Computed values

Tl₅YS₄ (No. 10) | r²SCAN+rVV10 | ΔE_f -0.91 eV atom⁻¹
NdLuO₂Br₂ (No. 129) | r²SCAN | ΔE_f -3.13 eV atom⁻¹
CsZnAs (No. 194) | r²SCAN+rVV10 | ΔE_f -0.57 eV atom⁻¹
K₂Ti₆O₁₃ (potassium hexatitanate) (No. 12) | r²SCAN | ΔE_f -3.16 eV atom⁻¹
CHAsO (No. 31) | r²SCAN | ΔE_f -0.09 eV atom⁻¹
NaPbBiF₆ (No. 143) | r²SCAN | ΔE_f -2.69 eV atom⁻¹
Hg₂Zn₂(SO₄)₃ (No. 5) | r²SCAN+rVV10 | ΔE_f -1.40 eV atom⁻¹
TiBeB (P63/mmc) | r²SCAN | ΔE_f -0.60 eV atom⁻¹
Li₂LaBiI₆ (No. 11) | r²SCAN | ΔE_f -1.27 eV atom⁻¹
Sc₃SnB₅ (No. 187) | GGA-PBE | ΔE_f -0.74 eV atom⁻¹
Sc₂RuPd (No. 225) | r²SCAN | ΔE_f -0.80 eV atom⁻¹
CsZr₃RuSb₃ (No. 176) | r²SCAN+rVV10 | ΔE_f -0.49 eV atom⁻¹